r2SCAN run on Y3Ni2Zn4 [C2/m] finished: Y 4d PDOS at EF (states/eV/Y atom) = 1.01, Ni 3d PDOS at EF (states/eV/Ni atom) = 0.49, Zn 3d PDOS at EF (states/eV/Zn atom) = 0.011